{"compound": "Ir₄LaCa", "space_group": "F4̄3m, cubic", "method": "r2SCAN", "elastic shear modulus [GPa]": 56.1, "Young's modulus of elasticity [GPa]": 153, "Poisson's coefficient ν": 0.36, "volumetric mass density [g/cc]": 14.2, "hydrostatic bulk modulus [GPa]": 184, "elastic anisotropy index Aᵁ": 0.17}